Computed values

BaBi3 (Cmcm)
functional: r2SCAN+rVV10
unscreened intraband plasma energy: 5.02 eV
smallest principal Drude plasma energy ħω_p: 2.71 eV
ħω of the lowest plasmon: 11.29 eV
−ε′/ε″ (633 nm): 0.73
opaque-surface solar absorptance α_sol: 31 %

KCrO6I (P2_1/c, monoclinic)
functional: r2SCAN+rVV10
theoretical lowest direct bandgap including spin-orbit interaction: 3.01 eV

baddeleyite (zirconium(IV) oxide), N replacing O paired with Si replacing Zr
functional: hybrid DFT (HSE06)
remark: N_O–Si_Zr(+4) has rearranged away from the named sites
total magnetic moment in charge state +4: 1 μ_B

NpNa2CsF6 (R3, rhombohedral)
functional: DFT (r2SCAN)
atomic volume: 17.2 A^3/atom

V3Fe2N (P4132)
functional: DFT (r2SCAN)
E_f: -0.47 eV per atom

SnAu2BaSi (P4/nmm, tetragonal)
functional: DFT (r2SCAN)
intraband plasma frequency: 5.21 eV
√⟨v_F²⟩: 7.93 ×10⁵ m/s
λ × ρ_0: 14.8 ×10⁻¹⁶ Ω m²
smallest principal plasma frequency: 4.44 eV
Drude plasma energy (maximum over directions): 5.56 eV
ρλ product along the best axis: 12.7 ×10⁻¹⁶ Ω m²

Zn4Au5Mn (P4/mmm, tetragonal)
functional: DFT (r2SCAN)
imaginary part of the dielectric constant due to interband transitions at 0.5 eV: 94
imaginary part of the dielectric constant due to interband transitions at 0.75 eV: 44
imaginary part of the dielectric constant due to interband transitions at 1 eV: 22
imaginary part of the dielectric constant due to interband transitions at 1.25 eV: 10
imaginary part of the dielectric constant due to interband transitions at 1.5 eV: 7.2
imaginary part of the dielectric constant due to interband transitions at 2 eV: 8.6

Sn3SrCl8 (Pm-3m, cubic)
functional: r2SCAN+rVV10
highest-frequency Cl NQR line: 2.61 MHz

NiYSi(001) slab (Pnma, orthorhombic), Y-terminated, with NiSi beneath
functional: DFT (r2SCAN)
change in distance of the outermost Y atoms from the slab midplane on relaxation: 0.04 Å

AlZnPSe (Pca2_1, orthorhombic), temperature: 900, bands: hse06, carriers: holes, doping: 19
functional: strained cells' stresses (r2SCAN+rVV10)
longitudinal elastic modulus (AMSET input): 129 GPa

ZnTiSc2N (P4/mmm, tetragonal)
functional: DFT (r2SCAN)
G: 101 GPa
Young's modulus: 241 GPa
Poisson's coefficient ν: 0.19
density: 4.60 g/cm^3
bulk modulus under hydrostatic loading: 130 GPa
universal anisotropy index (5G_V/G_R + K_V/K_R − 6): 0.04

HfSeTe (Cm, monoclinic), Sb replacing Te (site 4 of 5), 1-in-10 replacement
functional: r2SCAN+D3(BJ)
length of lattice vector a: 33.31 Å
b-axis length: 3.837 Å
cell length c: 6.576 Å
average distance from the impurity site to the 3 nearest atoms: 2.903 Å
change in cell volume per atom: -0.944 %